With r2SCAN, we obtain for Zr3Mo3B2CN3 in Amm2 a magnetic moment per atom of 0.00 μB/atom.
With r2SCAN, we obtain for SrPtSn3 in I4mm, no. 107 a magnetic moment per atom of 0.00 μB/atom.